With r2SCAN with HSE06 band edges, we obtain for a magnesium atom occupying a sodium lattice site (Mg_Na) in triclinic sodium metaphosphate (NaPO3) (space group P-1) (2i site, fractional coordinates 0.26, 0.48, 0.01, growth regime where this defect forms most readily) (remark: further charges may be stable) an E_form (EF at midgap) of 0.58 eV.

Calculations on triclinic Zn(OH)2·H2O (space group P1) with r²SCAN yield a r2SCAN high-frequency relative permittivity of 2.39.

Calculations on CPN3 (space group Pnma) with r2SCAN+rVV10 yield a ρ_calc of 2.06 g/cc, an E_compound − E_competing phases of 203 meV per atom and a cohesive energy of 5.19 eV atom⁻¹.

Calculations on cubic AlRuSr2O6 (space group Fm-3m) ((001) plane strained biaxially by +2%, remaining dimensions unchanged) with PBEsol (remark: not the ground state) yield a magnetic moment per atom of 0.27 μ_B/atom.

With r²SCAN, we obtain for MgRuO4 (space group Pnc2) an orbital-resolved DOS at EF for Ru 4d (eV⁻¹ per Ru atom) of 0.65 and an orbital-resolved DOS at EF for O 2p (eV⁻¹ per O atom) of 0.24.

With HSE06, we obtain for monoclinic PtTe2F (space group C2/m) a calculated electronic band gap of 0.63 eV.

With HSE06, we obtain for trigonal V3Ta3CN2 (space group P3m1) a density of states N(E) averaged over approximately EF ± 0.2 eV of 0.387 states/eV per atom.

With r2SCAN+U, we obtain for CsBa2CoO4 (space group Cmcm) a Co–O nearest-neighbor distance of 1.80 Å, a Ba–O nearest-neighbor distance of 2.62 Å and a Cs–O nearest-neighbor distance of 3.35 Å.

Calculations on a film of Cu2O (110) on CaB2O4 (001) with r2SCAN+rVV10 yield a work of separation (WoS) of 0.778 J/m², a closest atomic contact across the interface of 1.88 Å and an interface dipole potential step ΔV of 1.87 eV.

Calculations on orthorhombic AgSr3F7 (space group Cmcm) with r²SCAN yield a root-mean-square displacement of silver atoms along a at 298 K of 0.168 Å, an rms displacement of Ag along the b axis at 298 K of 0.146 Å, an rms displacement of Ag along c at 298 K of 0.212 Å, a root-mean-square displacement of strontium atoms along a at 298 K of 0.096 Å, an rms displacement of Sr along the b axis at 298 K of 0.112 Å and an rms displacement of Sr along c at 298 K of 0.092 Å.

With HSE06, we obtain for a (1 1 0)-oriented surface of tetragonal Al5Pd4Co (space group P4/mmm) (6.3 Å thick film) a density of states N(E) averaged over approximately EF ± 0.2 eV of 0.300 states/eV per atom, a spin polarization ratio near the Fermi energy of 0.40 % and a largest single-site spin moment (m_max) of 1.639 μB.

With HSE06, we obtain for Pd2In3 (space group P-3m1) (-2.4% uniaxial strain along [0001]) a calculated electronic band gap of 0.00 eV.

With r2SCAN+D4, we obtain for triclinic C3H6N8 (space group P-1) ((001) plane strained biaxially by +2%, remaining dimensions unchanged) a calculated smallest direct gap of 4.471 eV.

Calculations on monoclinic SnPtF6 (space group C2/m) with r2SCAN + SOC yield a spin-splitting energy ΔE (VB) of 0.00 meV, a spin-splitting coefficient αVB of 0.00 eV Å, a spin splitting of the conduction band of 0.00 meV and a CB spin-splitting coefficient α of 0.00 eV Å.

Calculations on NaCeCuCl6 (space group C2/c) with r2SCAN+rVV10 yield a Ce magnetic moment of 0.68 μB and a Cu magnetic moment of -0.45 μB.

With r2SCAN with HSE06 band edges, we obtain for a sulfur vacancy defect (Vac_S) in hexagonal CuLa3GeS7 (space group P6_3) (Wyckoff 6c, x = 0.11, y = 0.59, z = 0.73, in the chemical potential limit that most favors the defect) (remark: further charges may be stable) an E_form (EF at midgap) of 0.88 eV.